Computed values

When PtSn3S8 (R-3m) is calculated with r2SCAN+rVV10, the distance to the next valence band is 0.06 eV.

When a H interstitial in scheelite-type SrMoO4 is calculated with r2SCAN with HSE06 band edges, the zero phonon line (hole capture at charge 0) is 3.91 eV, the relaxation energy (hole capture at charge 0) is 1.01 eV, the mean phonon energy (hole capture at charge 0) is 76 meV, the lower bound on the Huang Rhys factor (hole capture at charge 0) is 13.4, the classical barrier to nonradiative capture (hole capture at charge 0) is 2.07 eV and the emission peak if radiative (hole capture at charge 0) is 2.89 eV.

We ran r2SCAN on Er2YbS4 (Pnma) and found that its elastic constant (C11) is 118 GPa, its elastic constant (C12) is 42.4 GPa, its elastic constant (C13) is 54.5 GPa, its elastic constant (C22) is 152 GPa, its elastic constant (C23) is 34.1 GPa and its elastic constant (C33) is 121 GPa.

We ran r2SCAN on CuMoC2O4NH5 (P-1) and found that its mean Bader basin volume (N) is 9.8 Å³, its mean Bader basin volume (H) is 5.6 Å³, its mean Bader basin volume (Cu) is 10.7 Å³, its mean Bader basin volume (Mo) is 10.9 Å³, its mean Bader basin volume (C) is 7.9 Å³ and its mean Bader basin volume (O) is 17.1 Å³.

We ran r2SCAN on Mn2NiPtSb2 (R3m) and found that its sizes of spin moments (with spin-orbit coupling, Mn) is 3.97 μB, its sizes of spin moments (with spin-orbit coupling, Ni) is 0.21 μB and its net spin moment (with spin-orbit coupling) is 8.23 μB per formula unit.

When LaMn2Sn2 (I4/mmm) is calculated with PET-OMat-S (machine-learned potential), the lowest optical phonon at the zone centre (negative if imaginary) is 48.15 cm⁻¹.

We ran r2SCAN on CoAsP (P21) and found that its gap slope with pressure is -1.5 meV/GPa, its computed gap slope with log volume is 0.24 eV, its computed least direct gap slope with log volume is 0.24 eV and its hydrostatic bulk modulus is 156 GPa.

When MnSn2Cl6 (P42/mnm) is calculated with r2SCAN+U+rVV10, the sizes of spin moments (with spin-orbit coupling, Mn) is 4.49 μB.

When Pm-3m SmRh(111) on I4/mmm WSi2(101) is calculated with r2SCAN+rVV10, the work of separation is 3.78 J/m², the shortest distance across is 2.31 Å and the contact potential is -1.42 eV.

We ran r2SCAN on LaSc2Al3 (P4/mmm) and found that its permittivity at 633 nm (ε1) is -3.1 and its permittivity at 633 nm (ε2) is 26.

When C16H18 (C2/c) is calculated with r2SCAN+rVV10 shifted to the HSE06 gap, the onset of direct absorption at 1 per μm is 5.11 eV, the computed onset above band gap is 0.04 eV, the onset of direct absorption at 10 per μm is 5.16 eV, the direct absorption at 589 nm is 0.00 per μm and the efficiency of an ideal solar cell 0.5 μm thick by direct absorption is 0.0 %.

We ran r2SCAN on TaMoCo (Ima2) and found that its nearest neighbours (Co–Co) is 2.43 Å, its nearest neighbours (Mo–Co) is 2.56 Å and its nearest neighbours (Ta–Co) is 2.56 Å.

When GeSn10C3 (R3m) is calculated with r2SCAN+rVV10, the density of states within about 0.4 eV of the Fermi level is 0.340 states/eV per atom.

We ran r2SCAN+rVV10 on a-Si–Al–O (31.9 at.% Si, 1.7 at.% Al and 66.4 at.% O) (remark: a learned potential made the glass; the cells have voids; this method failed its lab check; its conductivities tend to be low) and found that its Allen-Feldman thermal conductivity at 300 K is 0.917 W/(m K) and its thermal diffusivity at 300 K is 0.556 mm²/s.

We ran r2SCAN on VWIr6 (P-6m2) and found that its volume is 14.1 Å³/atom.

We ran r2SCAN+rVV10 on Sm(OH)2Br (P21/m) and found that its hole mass (along a) is 0.67 m_e, its hole mass (along b) is 2.2 m_e and its hole mass (normal to the ab plane) is 9.9 m_e.

When Na2LiAlAs2 (Ibam) is calculated with r2SCAN, the electron mass (along c) is 0.39 m_e, the electron mass (along a) is 0.49 m_e and the electron mass (along b) is 0.70 m_e.

We ran r2SCAN with HSE06 band edges on an As monovacancy in MgAs4 (P41212) (8b site (0.02, 0.9, 0.13)) (remark: further charges may be stable) and found that its zero phonon line (hole capture at charge -1) is 0.85 eV, its relaxation energy (hole capture at charge -1) is 0.16 eV, its mean phonon energy (hole capture at charge -1) is 18 meV, its lower bound on the Huang Rhys factor (hole capture at charge -1) is 8.9, its classical barrier to nonradiative capture (hole capture at charge -1) is 0.72 eV and its emission peak if radiative (hole capture at charge -1) is 0.69 eV.

When LaI4 (P-1) is calculated with r2SCAN+rVV10, the volume is 42.9 Å³/atom.

We ran r2SCAN on Ta4Mo (I4/m) and found that its unscreened plasma energy of free electrons is 6.12 eV, its least unscreened plasma energy over polarisations is 5.47 eV, its lowest plasmon is 9.72 eV, its plasmonic quality −ε1/ε2 at 633 nm is 0.02, its sunlight absorbed by an opaque piece is 36 % and its daylight through a 10 nm film is 25 %.

We ran G0W0+BSE on C2H18HgN2O12S2 (P-1) (under 1 GPa) and found that its binding energy of the lowest direct exciton is 1.780 eV and its refractive index at 589 nm with excitons is 1.607.

We ran r2SCAN on CuMn2O6 (P-31m) and found that its Curie temperature is 568 K and its magnon bandwidth is 281 meV.

We ran PBEsol on a neutral Se monovacancy (next to 2 Mo and 1 V) in a sheet of PtVMoSe6 (simulation box of 27 atoms) and found that its density of states within about 0.4 eV of the Fermi level is 0.432 states/eV per atom.

We ran HSE06 on GaVSe3 (Pnma) and found that its computed band gap is 0.98 eV.

When Sc3In3AlN7 (R3m) is calculated with PBEsol (remark: doubtful), the mean electronic relative permittivity is 9.552 and the long-wavelength refractive index (mean over directions) is 3.091.

When Sr2MgRh3As4 (P-4m2) is calculated with r2SCAN, the interband ε2 (3 eV) is 4.4 and the interband ε2 (5 eV) is 7.3.

We ran CHGNet 0.3.0+D3(BJ) (machine-learned potential) on SiH3I (Pmn21) and found that its lowest optical phonon at the zone centre (negative if imaginary) is 13.65 cm⁻¹.

When Ba2ZnSi2S7 (C2/c) is calculated with r2SCAN+rVV10, the energy of formation is -1.47 eV/atom.

When LuMoO4Br (P-1) (uniaxially strained by +0.8% along [001]) is calculated with HSE06, the longest distance from O to its first shell of neighbours is 1.810 Å and the mean transverse strain is -0.176 %.

We ran r2SCAN on Mo2P3 (P-6m2) (+2.25% biaxial strain in (0001), no Poisson relaxation) and found that its density of states within about 0.2 eV of the Fermi level is 0.201 states/eV per atom, its energy relative to the unstrained cell is 16.80 meV/atom and its mean in-plane stress, positive in tension is 7.245 GPa.

We ran r2SCAN + SOC on BiGaV2O8 (P-3m1) and found that its valence spin splitting is 0.00 meV, its valence spin splitting coefficient α is 0.00 eV Å, its conduction spin splitting is 0.00 meV and its conduction spin splitting coefficient α is 0.00 eV Å.

We ran HSE06 on Pb4Fe3O8Cl (P4/mmm) (at 12 GPa) and found that its net moment is 0.69 μB/atom.